First-principles data

PBEsol predicts that ZnAgSb (space group F-43m) has a unit-cell volume (Z = 4) of 255.8 Å³. PBEsol predicts that InRuTiSc (space group P4mm, tetragonal) has a unit-cell volume (Z = 1) of 70.02 Å³. r2SCAN predicts that Be$_{2}$TaScB$_{2}$ (space group P-6m2, hexagonal) has a unit-cell volume of 64.62 Å³, a number of formula units Z of 1 and a volume per atom of 10.77 Å³. PBEsol gives Ge8Sn4SeSTe10 (space group Cm) a unit-cell volume of 1289 Å³ and a number of atoms in the cell of 48.